Simulation summary

Q: What does r2SCAN give for the (101̄0) surface of Co₃Mo₂Si (space group P6₃/mmc)?
A: The work function is 4.68 eV.